Computed values

According to r²SCAN, BaPbFe2O5 (C2, No. 5) has a volume of the unit cell (18 atoms) of 298.1 Å³. According to PBE0, Li10Zn4O9 (P42/nmc) has a volume of the unit cell of 433.8 Å³, a number of formula units Z of 2 and a volume per atom of 9.430 Å³. According to GGA-PBE, B1 LaTe has a volume of the unit cell (Z = 4) of 272.5 Å³. According to r²SCAN+rVV10, AgSn3SbTe5 (P3m1) has a volume of the unit cell of 315.6 Å³ and a number of formula units Z of 1. At the GGA-PBE level, GeSi3 (P-4m2, No. 115) shows a volume of the unit cell of 85.10 Å³ and a number of formula units Z of 1. According to r²SCAN+rVV10, RaAg2GeS4 (I-42m, No. 121) has a volume of the unit cell (16 atoms) of 383.4 Å³. According to N12, HfTiVSi6 (Cm) has a volume of the unit cell (Z = 2) of 253.0 Å³. At the PET-MAD-S 1.6 (machine-learned potential) level, YGaAl2N4 (P-42m, No. 111) shows a volume of the unit cell (Z = 1) of 99.31 Å³.